Q: What does r2SCAN+rVV10 give for plumbous iodide (R3m, #160)?
A: The computed smallest direct gap is 2.86 eV.
When PbI2 (2H, P-3m1) is measured, the band gap is 2.55 eV (single crystal, 4.5 K, extrapolated from n = 2, 3 exciton lines, E perpendicular to c, exciton series limit).

Q: What does PBEsol give for Li₄RhH₄ (I4/m, #87) (wavelength: 633, thickness: 10)?
A: The lowest of the three principal plasma energies is 3.63 eV, the energy width ΔE of the transparent range above the lowest plasmon resonance is 0.00 eV, the reflectivity at 633 nm is 26 %, the plasmonic FOM (−Re ε/Im ε) at 633 nm is 0.00, the lightness L* is 57 and the a* is -2.